First-principles data

Task: estimate the DFT-HSE06 result for tetragonal Ca3Ga2N4 in I4_1/acd.
Answer: unit cell volume 1986 Å³ and number of formula units Z 16